Computed values

Q: What does DFT-r2SCAN give for the (001) surface plane of Bi₂Ge₂O₇ (C2/m, no. 12) (terminated by half a layer of Bi over 3 O)?
A: The mean tensile surface stress (τ11 + τ22)/2 is 0.3 N/m.